Simulation summary

- Y2AgGa (Amm2): DFT (r2SCAN) wavelength of the dip in R(λ) 410 nm, reflectance at the dip 32 %
- Y6Ge2As3Se (C2/m, #12): DFT (r2SCAN) wavelength of the dip in R(λ) 550 nm, reflectance at the dip 31 %